triclinic C7H9AuN4S2 [No. 2] by r2SCAN+rVV10 -> C–H nearest-neighbor distance 1.08 Å, C–N nearest-neighbor distance 1.17 Å, C–S nearest-neighbor distance 1.66 Å, Au–S nearest-neighbor distance 2.31 Å
Cu2Sb2S5 [C2/m] by r2SCAN+rVV10 -> Cu–S nearest-neighbor distance 2.23 Å, Sb–S nearest-neighbor distance 2.46 Å
hexagonal Ti4CuGaN2 [No. 187] by r²SCAN -> Ti–N nearest-neighbor distance 2.07 Å, Ti–Cu nearest-neighbor distance 2.70 Å, Ti–Ga nearest-neighbor distance 2.77 Å
trigonal Zn2GeF6 [No. 162] by r²SCAN -> Zn–F nearest-neighbor distance 2.03 Å, Ge–F nearest-neighbor distance 2.26 Å
C15H13BrN2 [P-1] by r2SCAN+rVV10 -> C–H nearest-neighbor distance 1.08 Å, C–N nearest-neighbor distance 1.32 Å, nearest-neighbour C–C distance 1.39 Å, C–Br nearest-neighbor distance 1.91 Å
monoclinic CsAsCl6 [No. 15] by r2SCAN+rVV10 -> As–Cl nearest-neighbor distance 2.26 Å, Cs–Cl nearest-neighbor distance 3.53 Å
monoclinic PuMoO6 [No. 14] by r2SCAN+U -> Pu–O nearest-neighbor distance 1.73 Å, Mo–O nearest-neighbor distance 1.76 Å
C12H8Cl2N2O5 [P-1] by r2SCAN+rVV10 -> C–Cl nearest-neighbor distance 1.73 Å
AuVTe4 [P2/m] by r2SCAN+rVV10 -> Au–Te nearest-neighbor distance 2.68 Å, V–Te nearest-neighbor distance 2.77 Å
Mg2Co5ZnB2 [P4/mbm] by r²SCAN -> Co–B nearest-neighbor distance 2.01 Å, Co–Zn nearest-neighbor distance 2.47 Å, Mg–B nearest-neighbor distance 2.50 Å
tetragonal Na2Cm2Ti3O10 [No. 139] by r²SCAN -> Ti–O nearest-neighbor distance 1.74 Å, Na–O nearest-neighbor distance 2.27 Å, minimum Cm–O interatomic distance 2.50 Å
rhombohedral Zn2GaAl4 [No. 166] by r²SCAN -> Zn–Al nearest-neighbor distance 2.77 Å, nearest-neighbour Ga–Ga distance 2.81 Å
orthorhombic IrPd5Zn6 [No. 65] by r²SCAN -> Ir–Zn nearest-neighbor distance 2.59 Å, Pd–Zn nearest-neighbor distance 2.60 Å
monoclinic YRhGe3 [No. 10] by r²SCAN -> Rh–Ge nearest-neighbor distance 2.38 Å, Y–Ge nearest-neighbor distance 3.14 Å
orthorhombic La2Fe25P12 [No. 55] by r²SCAN -> Fe–P nearest-neighbor distance 2.18 Å, La–P nearest-neighbor distance 3.05 Å
tetragonal Mn2IrSi [No. 119] by r²SCAN -> Mn–Ir nearest-neighbor distance 2.62 Å, nearest-neighbour Mn–Mn distance 2.62 Å, Mn–Si nearest-neighbor distance 2.62 Å
AgZn15 [P-6m2] by r²SCAN -> nearest-neighbour Zn–Zn distance 2.70 Å, Ag–Zn nearest-neighbor distance 2.72 Å
tetragonal ZnIrSbO6 [No. 102] by r²SCAN -> Ir–O nearest-neighbor distance 1.93 Å, Sb–O nearest-neighbor distance 1.99 Å, Zn–O nearest-neighbor distance 2.03 Å
hexagonal Sc4ZnC2S [No. 187] by r²SCAN -> Sc–C nearest-neighbor distance 2.30 Å, Sc–S nearest-neighbor distance 2.64 Å, Sc–Zn nearest-neighbor distance 3.02 Å
monoclinic Ti7P4 [No. 12] by r²SCAN -> Ti–P nearest-neighbor distance 2.41 Å
rhombohedral Na3Li3V2F12 [No. 167] by r2SCAN+U -> Li–F nearest-neighbor distance 1.84 Å, V–F nearest-neighbor distance 1.94 Å, Na–F nearest-neighbor distance 2.37 Å
NbVRu2Sb2 [Pm] by r²SCAN -> Ru–Sb nearest-neighbor distance 2.59 Å, V–Ru nearest-neighbor distance 2.59 Å, Nb–Ru nearest-neighbor distance 2.64 Å
rhombohedral Ca4PuH10 [No. 166] by r²SCAN -> Pu–H nearest-neighbor distance 2.30 Å, Ca–H nearest-neighbor distance 2.33 Å
trigonal Rb2NbF6 [No. 164] by r²SCAN -> Nb–F nearest-neighbor distance 1.99 Å, Rb–F nearest-neighbor distance 2.89 Å
tetragonal CaRuRhC2 [No. 119] by r²SCAN -> Rh–C nearest-neighbor distance 2.07 Å, Ru–C nearest-neighbor distance 2.07 Å, Ca–C nearest-neighbor distance 3.10 Å
KNb5O13 [Pbcm] by r²SCAN -> Nb–O nearest-neighbor distance 1.86 Å, K–O nearest-neighbor distance 2.72 Å
tetragonal BaSr2Eu2Cl10 [No. 139] by r2SCAN+rVV10 -> Eu–Cl nearest-neighbor distance 3.00 Å, Sr–Cl nearest-neighbor distance 3.02 Å, Ba–Cl nearest-neighbor distance 3.11 Å
orthorhombic RbHg2BSe4 [No. 23] by r2SCAN+rVV10 -> B–Se nearest-neighbor distance 2.08 Å, Hg–Se nearest-neighbor distance 2.51 Å, Rb–Se nearest-neighbor distance 3.48 Å
YPt9Ga2 [P4/mmm] by r²SCAN -> Pt–Ga nearest-neighbor distance 2.75 Å, nearest-neighbour Pt–Pt distance 2.75 Å, Y–Pt nearest-neighbor distance 2.82 Å
RbB6 [Pm-3m] by r²SCAN -> nearest-neighbour B–B distance 1.71 Å, Rb–B nearest-neighbor distance 3.13 Å
monoclinic Fr2EuP2O7 [No. 15] by r²SCAN -> P–O nearest-neighbor distance 1.52 Å, Eu–O nearest-neighbor distance 2.50 Å, Fr–O nearest-neighbor distance 3.12 Å
orthorhombic CsRb2GaAs2 [No. 72] by r2SCAN+rVV10 -> Ga–As nearest-neighbor distance 2.56 Å, Rb–As nearest-neighbor distance 3.34 Å, nearest-neighbour Cs–Cs distance 3.46 Å